Computed values

Cd₂ZnTe₃ (I-4m2) by GGA-PBEsol => volume 32.0 Å³/atom
Pr₂CoAlO₆ (C2/m), ISPIN = 1 by r2SCAN meta-GGA => volume 10.8 Å³/atom
Heusler ZrCu₂Al by r2SCAN meta-GGA => density of states within about 0.2 eV of the Fermi level 0.295 states/eV per atom, mean Fermi velocity 7.592 10⁵ m/s, shear modulus (Hill average) 54.23 GPa, Young's modulus (Hill average) 144.2 GPa, elastic constant C11 189.6 GPa, elastic constant C12 116.1 GPa
ZnGeI₄ (Pm) by r2SCAN+D4 => calculated band gap 2.52 eV
CuMnF₆ (I4/mmm) by r2SCAN meta-GGA => density 3.55 g/cm³, cohesive energy 3.87 eV/atom
BaNaAgSnSe4 (C2) by GGA-PBE (remark: doubtful) => mean electronic relative permittivity 6.819, long-wavelength refractive index (mean over directions) 2.611
LiAg (P4/mmm), (1,1) superlattice by GGA-PBEsol => density of states within about 0.4 eV of the Fermi level 0.288 states/eV per atom, Drude plasma energy (mean over directions) 7.687 eV, Drude plasma energy (in the basal plane) 7.789 eV, Drude plasma energy (along c) 7.478 eV, resistivity times mean free path, ρλ (mean over directions) 9.490 10⁻¹⁶ Ω m², resistivity times mean free path, ρλ (in the basal plane) 9.256 10⁻¹⁶ Ω m²
B1 manganese(II) oxide, transition: Néel by r2SCAN linear response => magnon bandwidth by linear response 46 meV
In₅P₂As₂Sb (I-4m2) by DFT-LDA (remark: without LO-TO splitting) => highest zone-center phonon frequency 308 cm-1
K₂Nb₂MoO₉ (Cm) by r2SCAN meta-GGA => calculated least direct gap 2.66 eV
ZrRuSi (F-43m) by r2SCAN meta-GGA => density of states within about 0.2 eV of the Fermi level 1.382 states/eV per atom, mean Fermi velocity 2.960 10⁵ m/s, Drude plasma energy (mean over directions) 4.700 eV, resistivity times mean free path, ρλ (mean over directions) 7.922 10⁻¹⁶ Ω m²
LiMgSbO₄ (P2/c) by GGA-PBE => formation energy -1.92 eV/atom
SnGe₂S₃Se₃ (P31m), free-standing 2D crystal, 3 ML by r2SCAN+rVV10 => cleavage energy 0.30 J/m2
LiRhIn (P6₃/mmc) by r2SCAN meta-GGA => density 8.30 g/cm³, cohesive energy 3.55 eV/atom, states at Fermi level 0.35 per eV per atom
Ir₂PbB₂ (Fddd) by GGA-PBE => net magnetic moment 0.00 μB/atom
indium vanadate (Cmcm) by GGA-PBE => calculated band gap 3.33 eV